First-principles data

Immm Nb3B4(001) on F-43m AlSb(110) by r²SCAN+rVV10 -> shortest nearest-neighbor distance across the interface 2.50 Å, interface dipole -0.346 eV
thorium mononitride (100) (Fm3̄m) on top of iron diarsenide (101) (Pnnm) by r²SCAN+rVV10 -> shortest nearest-neighbor distance across the interface 2.87 Å, interface dipole -2.52 eV
V₃Sn(100) (Pm3̄n) on top of CuBS₂(101) (I4̄2d) by r²SCAN+rVV10 -> shortest nearest-neighbor distance across the interface 2.34 Å, interface dipole -0.31 eV
magnesium aluminate (100) (Fd3̄m) on top of silver bromide (100) (Fm3̄m) by r²SCAN+rVV10 -> shortest nearest-neighbor distance across the interface 2.14 Å
Pm-3m LaSn3(110) on Pnma P2O5(100) by r²SCAN+rVV10 -> shortest nearest-neighbor distance across the interface 2.56 Å, interface dipole 0.25 eV
indium(101) (I4/mmm) on top of SrMg₂As₂(0001) (P3̄m1) by r²SCAN+rVV10 -> shortest nearest-neighbor distance across the interface 2.95 Å, interface dipole 0.729 eV
yttrium pyrogermanate (001) (P4₃2₁2) on top of cadmium oxide (100) (Fm3̄m) by r²SCAN+rVV10 -> shortest nearest-neighbor distance across the interface 1.98 Å
tantalum arsenide (101) (I4₁md) on top of indium antimonide (110) (F4̄3m) by r²SCAN+rVV10 -> shortest nearest-neighbor distance across the interface 2.64 Å, interface dipole 0.30 eV
Sr₃P₄(100) (Fdd2) on top of silver selenate (011) (Fddd) by r²SCAN+rVV10 -> shortest nearest-neighbor distance across the interface 1.62 Å
Sb₂Te(0001) (P3̄m1) on top of PbTi₃O₇(001) (P2₁/m) by r²SCAN+rVV10 -> shortest nearest-neighbor distance across the interface 2.28 Å, interface dipole 0.935 eV
copper vanadium selenide (100) (P4̄3m) on top of beryllium selenide (100) (F4̄3m) by r²SCAN+rVV10 -> shortest nearest-neighbor distance across the interface 2.27 Å
Imma BaAg2(011) on Fd-3m C(111) by r²SCAN+rVV10 -> shortest nearest-neighbor distance across the interface 2.26 Å